Task: estimate the r2SCAN+rVV10 result for orthorhombic GaInS<sub>2</sub>Se in Cmc2<sub>1</sub> (at T = 300 K).
Answer: single-grain lattice thermal conductivity κ<sub>l</sub> (a axis, 100 nm grain) 4.0 W/m-K, lattice thermal conductivity along the b axis within a single 100 nm grain 0.50 W/m-K and grain-interior phonon thermal conductivity parallel to c at 100 nm grain size 3.1 W/m-K

Q: What does r2SCAN meta-GGA give for orthorhombic Tl<sub>2</sub>Ni<sub>3</sub>Se<sub>4</sub> (thallium nickel selenide) in Fmmm (at T = 300 K)?
A: The single-grain lattice thermal conductivity κ<sub>l</sub> (a axis, 100 nm grain) is 0.82 W/m-K, the lattice thermal conductivity along the b axis within a single 100 nm grain is 0.82 W/m-K and the grain-interior phonon thermal conductivity parallel to c at 100 nm grain size is 0.17 W/m-K.

Q: What does r2SCAN meta-GGA give for olivine iron germanium sulfide (at T = 600 K)?
A: The single-grain lattice thermal conductivity κ<sub>l</sub> (a axis, 100 nm grain) is 0.84 W/m-K, the lattice thermal conductivity along the b axis within a single 100 nm grain is 1.1 W/m-K and the grain-interior phonon thermal conductivity parallel to c at 100 nm grain size is 1.4 W/m-K.

Q: What does r2SCAN+rVV10 give for tetragonal ClNdTe in P4/nmm (at T = 300 K)?
A: The single-grain lattice thermal conductivity κ<sub>l</sub> (a axis, 100 nm grain) is 3.9 W/m-K, the lattice thermal conductivity along the b axis within a single 100 nm grain is 3.9 W/m-K and the grain-interior phonon thermal conductivity parallel to c at 100 nm grain size is 2.6 W/m-K.

Q: What does r2SCAN meta-GGA give for orthorhombic KCu<sub>2</sub>VS<sub>4</sub> (potassium copper vanadium sulfide) in Ama2 (at T = 300 K)?
A: The single-grain lattice thermal conductivity κ<sub>l</sub> (a axis, 100 nm grain) is 0.34 W/m-K, the lattice thermal conductivity along the b axis within a single 100 nm grain is 0.24 W/m-K and the grain-interior phonon thermal conductivity parallel to c at 100 nm grain size is 0.65 W/m-K.

Task: estimate the r2SCAN meta-GGA result for BaZn(SeO4)2 in R-3 (at 600 K).
Answer: single-grain lattice thermal conductivity κ<sub>l</sub> (a axis, 100 nm grain) 1.2 W/m-K, lattice thermal conductivity along the b axis within a single 100 nm grain 1.2 W/m-K and grain-interior phonon thermal conductivity parallel to c at 100 nm grain size 0.89 W/m-K

Task: estimate the r2SCAN meta-GGA result for SrZn2As2 in P-3m1 (at 300 K).
Answer: single-grain lattice thermal conductivity κ<sub>l</sub> (a axis, 100 nm grain) 4.0 W/m-K, lattice thermal conductivity along the b axis within a single 100 nm grain 4.0 W/m-K and grain-interior phonon thermal conductivity parallel to c at 100 nm grain size 2.0 W/m-K

Task: estimate the r2SCAN meta-GGA result for monoclinic CASN in P2<sub>1</sub> (at T = 300 K).
Answer: single-grain lattice thermal conductivity κ<sub>l</sub> (a axis, 100 nm grain) 8.0 W/m-K, lattice thermal conductivity along the b axis within a single 100 nm grain 11 W/m-K and grain-interior phonon thermal conductivity parallel to c at 100 nm grain size 8.8 W/m-K